r2SCAN+U, harmonic predicts that AgCu2(O2)(SO4)2 [P-1] has a S_vib (298 K, r2SCAN+U) of 320 J/(mol K), a wavenumber of the softest cell-doubling mode from r²SCAN+U (negative when imaginary) of 7 cm^-1, a high-to-low edge ratio of the lowest vibrational band gap in r2SCAN with a Hubbard U correction (1 if no gap exists) of 1.2, an ω_max(Γ) (r2SCAN+U, no LO-TO splitting) of 1212 cm^-1, a lowest phonon frequency ω_min in r2SCAN+U (negative if imaginary, otherwise set to 0) of 0 cm^-1 and a softest zone-centre optic mode frequency (r²SCAN+U, negative when imaginary) of 7 cm^-1.
harmonic phonons (r2SCAN+U, with PBEsol+U's Born charges) predicts that Mg14CdMnO16 [P4/mmm] has a S_vib (298 K, r2SCAN+U) of 490 J/(mol K), a r2SCAN+U harmonic constant-volume heat capacity at 298 K of 608 J/(mol K), a wavenumber of the softest cell-doubling mode from r²SCAN+U (negative when imaginary) of 94 cm^-1, a high-to-low edge ratio of the lowest vibrational band gap in r2SCAN with a Hubbard U correction (1 if no gap exists) of 1.02, an ω_max(Γ) (r2SCAN+U, no LO-TO splitting) of 641 cm^-1 and a lowest phonon frequency ω_min in r2SCAN+U (negative if imaginary, otherwise set to 0) of 0 cm^-1.
harmonic phonons (r2SCAN+U, with PBEsol+U's Born charges) predicts that CrMoF6 [R-3] has a S_vib (298 K, r2SCAN+U) of 172.0 J/(mol K), a r2SCAN+U harmonic constant-volume heat capacity at 298 K of 161.6 J/(mol K), a wavenumber of the softest cell-doubling mode from r²SCAN+U (negative when imaginary) of 84 cm^-1, a high-to-low edge ratio of the lowest vibrational band gap in r2SCAN with a Hubbard U correction (1 if no gap exists) of 1.12, an ω_max(Γ) (r2SCAN+U, no LO-TO splitting) of 629 cm^-1 and a lowest phonon frequency ω_min in r2SCAN+U (negative if imaginary, otherwise set to 0) of 0 cm^-1.